Calculated properties

compound & space group & system & functional & remark & result \\
\hline
UAl$_2$ (uranium dialuminide) & Fd$\bar{3}$m & - & r²SCAN & - & abs(m$_{spin}$) on U (SOC) 2.22 μ_B \\
Ca$_5$Si$_2$N$_6$ & C2/c & - & r²SCAN & - & incompressibility 105 GPa \\
BaLa4Si3O13 & P63 & - & r²SCAN & - & frequency of the highest polar LO mode 982 cm^-1 \\
P-6m2 NbN(10-10) on Pnna GeAsSe(001), fit 2 & - & - & r2SCAN+rVV10 with HSE06 band edges & this method failed a lab check: a barrier's change between two metals on one substrate & E$_c$ − E$_F$ at the interface 1.70 eV; E$_F$ − E$_v$ at the interface 0.573 eV \\
MnPt$_3$O$_6$ & Cmmm & at 300 K & r2SCAN+U & - & cubic anharmonicity of the forces at classical thermal amplitudes as a percentage of the harmonic term 12; four-phonon share of heat-carrying phonon scattering in per cent 7; percentage contribution of tunneling to thermal conductivity 1 \\
RuOF3 & P212121 & - & r²SCAN & - & highest spin moment in any atom-centred sphere 1.07 μ_B; avg. spin splitting (VBM − 1 eV to VBM) 0.014 eV; mean spin-splitting energy over the first 1 eV of the unoccupied bands 0.010 eV; energy of the lowest competing magnetic order relative to the lowest altermagnetic order 3.7 meV per magnetic atom \\
cubic Dy$_2$O$_3$(110) on top of tetragonal Si$_3$Ge(112) [diamond structure (110)] & - & - & r2SCAN+rVV10 with HSE06 band edges & 4f levels left out & barrier height for holes going from Dy$_2$O$_3$ to Si$_3$Ge -3.97 eV; barrier height for electrons going from Si$_3$Ge to Dy$_2$O$_3$ 0.69 eV \\
Cu2GaAlTe4 & I-4 & - & HSE06 + spin-orbit coupling & - & Seebeck coefficient S (undoped, DOS scattering, 900 K) -170 μV K⁻¹ \\
ScHf3 & Pmmn & - & r²SCAN & - & 3d-projected local density of states at the Fermi level per eV per scandium atom 0.50; 5d-projected local density of states at the Fermi level per eV per hafnium atom 0.63 \\
Y2ScZrO & P4/mmm & - & r²SCAN & - & ε″ (interband, 3 eV) 9.7; ε″ (interband, 5 eV) 5.7 \\
ordered Cd$_{0.5}$Zn$_{0.5}$Al$_2$O$_4$ & F$\bar{4}$3m & - & PBEsol & - & VRH shear modulus G 80.96 GPa; Young's modulus (Voigt–Reuss–Hill average) 213.1 GPa; C11 260.2 GPa; C12 159.2 GPa; C44 111.2 GPa \\
ScMn$_4$Ga$_4$Al$_4$ & I4/mmm & - & r²SCAN & - & incompressibility 93 GPa \\
MgAu$_3$Al$_2$ & P4/mmm & - & r²SCAN & - & ε″ (interband, 0.5 eV) 43; ε″ (interband, 0.75 eV) 55; ε″ (interband, 1 eV) 56; ε″ (interband, 1.25 eV) 41; ε″ (interband, 1.5 eV) 30; ε″ (interband, 2 eV) 19 \\
Mg2HfO4 & Fd-3m & at 300 K & r²SCAN & - & frequency below which phonons contribute 50% of κ$_L$ in 100 nm grains 97 cm^-1; frequency below which phonons contribute 90% of κ$_L$ in 100 nm grains 312 cm^-1 \\
(10$\bar{1}$0) Ta$_2$V$_3$Si surface & P6$_3$/mmc & a half layer of Si termination above 2 V & r²SCAN & - & tensile surface stress τ averaged over in-plane directions 2.4 N/m \\
CsTaOCl$_4$ & C2 & - & r2SCAN+rVV10 & - & atomic volume 26 A^3/atom \\